DFT results

formula	space group	theory	width of hyperbolic range [eV]	mean interband ε2 from 800 to 2500 nm
Au1 Pd1 Sc1	No. 63	r²SCAN	0.00	32
Ba1 Mo6 Te6	No. 174	r2SCAN+rVV10	0.30	2.6
Ni5Ga	Cmmm	r²SCAN	0.00	53
Pd7BiP2	I4/mmm	r²SCAN	0.07	40
La1 Mg6 Sc1	No. 123	r²SCAN	0.00	36
Pd1 Sr3	No. 63	r2SCAN+rVV10	0.00	33
Hf4 S8 Sn1	No. 166	r²SCAN	0.89	2.2
Al3 Cu2 Ni1 Sc2 Y1	No. 38	r²SCAN	0.00	28